Simulation summary

According to HSE06, Si on Sb's site in Ba3SrSb2O9 (P-1) (site 2i at 0.36 0.69 0.16) has a transition level above valence band (0/-1) of 1.58 eV and a transition level below conduction band (0/-1) of 3.55 eV.
At the r2SCAN+rVV10 level, Cs5At2Cl3 (C2/m, no. 12) shows an electrons per atom (filled shells, Cs 5p) of 6.0, a band centre from the valence band top (filled shells, Cs 5p) of -7.02 eV, an electrons per atom (filled shells, At 6p) of 5.7, a band centre from the valence band top (filled shells, At 6p) of -0.35 eV, an electrons per atom (filled shells, Cl 3p) of 5.8 and a band centre from the valence band top (filled shells, Cl 3p) of -1.25 eV.
At the r2SCAN+rVV10 level, KMgAsI6 (P312) shows an electron density of states mass of 2.9 m_e, an effective density of conduction states at 300 K of 1.3e+20 per cm³, a distance to the next conduction band of 0.14 eV, a hole mass of 5.1 m_e, a hole density of states mass of 10 m_e and an effective density of valence states at 300 K of 8.1e+20 per cm³.
At the r2SCAN+rVV10 level, PuOCl2 (Immm, no. 71) shows an electrons per atom (filled shells, Cl 3p) of 5.3 and a band centre from the valence band top (filled shells, Cl 3p) of -2.91 eV.